Simulation summary

HSE06 hybrid DFT gives TiVCr2N4 [Pmmm] (remark: doubtful; another spin order may be lower) a total spin moment per formula unit of 3.74 μB.
r2SCAN meta-GGA gives cubic GeSi<sub>7</sub> [P-43m] a magnetic moment per formula unit of 0.00 μB.
GGA-PBEsol predicts that tetragonal Pb<sub>2</sub>RuTaO<sub>6</sub> [P4/mmm] (remark: another spin order may be lower) has a magnetic moment of 0.94 μB per formula unit.
HISS predicts that orthorhombic La<sub>2</sub>Co<sub>4</sub>MgZn [Amm2] (remark: doubtful: it relaxed to a cell whose proportions differ from the given one's by over 8%; another spin order may be lower) has a net moment of 7.24 μB/formula unit.
PBEsol+SOC gives trigonal Rb<sub>2</sub>PuCl<sub>6</sub> [P-3m1] (remark: another spin order may be lower) a total spin moment of 3.67 μB/formula unit.
r2SCAN meta-GGA gives rhombohedral CdHfO<sub>3</sub> [R3c] a magnetic moment of 0.00 μB per formula unit.
GGA-PBE predicts that tetragonal Li<sub>4</sub>NH [I4<sub>1</sub>/a] has a total magnetic moment per formula unit of 0.00 μB.
r2SCAN meta-GGA predicts that double perovskite Ba<sub>2</sub>EuBiO<sub>6</sub> [C2/m] has a magnetic moment of 0.00 μB per formula unit.
r²SCAN+rVV10 predicts that monoclinic Li<sub>2</sub>Sn<sub>2</sub>Se<sub>3</sub> [P2<sub>1</sub>/c] has a net moment per formula unit of 0.00 μB.
r2SCAN meta-GGA predicts that monoclinic SrGe [P2<sub>1</sub>/c] has a magnetic moment of 0.00 μB per formula unit.
r2SCAN meta-GGA predicts that rhombohedral Tb<sub>2</sub>Ir<sub>3</sub>Ga [R-3m] (remark: 4f moments left out) has a magnetic moment per formula unit of 0.00 μB.
r2SCAN meta-GGA gives Ca2FeN2 [Ibam] a net moment of 0.00 μB per formula unit.